Calculated properties

## SrCuCrS3 (Cmcm, No. 63), 300 K
r2SCAN results
κ_lat (a axis): 5.8 W/m-K
b-axis lattice thermal conductivity: 2.8 W/m-K
c-axis lattice thermal conductivity: 2.7 W/m-K

## VSbSe3 (Pnma, No. 62), 300 K
r2SCAN+rVV10 results
κph: 2.7 W/m-K
isotopically pure lattice thermal conductivity: 2.8 W/m-K
lattice contribution to the thermal conductivity with 100 nm grains: 1.9 W/m-K
lattice thermal diffusivity (D_lat): 1.6 mm²/s
constant-volume heat capacity: 1.65 MJ/(m³ K)
heat-capacity-weighted anharmonic phonon linewidth as a percentage of frequency: 1.2

## double perovskite La2MgTiO6, 300 K
r2SCAN results
κph: 4.3 W/m-K
isotopically pure lattice thermal conductivity: 4.3 W/m-K
lattice contribution to the thermal conductivity with 100 nm grains: 2.7 W/m-K
lattice thermal diffusivity (D_lat): 1.6 mm²/s
constant-volume heat capacity: 2.69 MJ/(m³ K)
heat-capacity-weighted anharmonic phonon linewidth as a percentage of frequency: 3.0

## Zn2GeO4 (P4122), at 600 K
r2SCAN results
κ_lat (a axis): 5.1 W/m-K
b-axis lattice thermal conductivity: 5.1 W/m-K
c-axis lattice thermal conductivity: 5.8 W/m-K